We ran r2SCAN on monoclinic Pb3Hg2Se5 in C2/m, no. 12 and found that its unit cell volume is 542.9 Å³, its number of formula units Z is 2 and its volume per atom is 27.14 Å³.

When HfTiTaN3 in I4mm is calculated with r2SCAN, the unit cell volume is 128.7 Å³ and the number of atoms in the cell is 12.

We ran rigid-ion Morse (force field) on orthorhombic BaSrZr2O6 in Amm2, no. 38 (remark: doubtful) and found that its unit cell volume is 291.6 Å³ and its number of formula units Z is 2.

When rhombohedral In4Al3As2Sb5 in R3m, no. 160 is calculated with MACE-MPA-0 (machine-learned potential), the unit cell volume (hexagonal axes) is 1320 Å³ and the number of atoms in the cell is 42.

When monoclinic K2Pu2ZrSe6 in C2/m, no. 12 is calculated with r2SCAN+rVV10, the unit cell volume is 676.9 Å³ and the number of formula units Z is 2.

When tetragonal LiKAl2S4 in I-4, no. 82 is calculated with r2SCAN, the unit cell volume is 362.2 Å³, the number of formula units Z is 2 and the volume per atom is 22.64 Å³.

When HfV2MoO6 in R3 is calculated with r2SCAN (remark: doubtful), the unit cell volume (hexagonal axes, 30 atoms) is 335.0 Å³.

When rhombohedral NiTi3S6 in R3m, no. 160 is calculated with PBEsol, the unit cell volume (hexagonal axes, Z = 12) is 2060 Å³.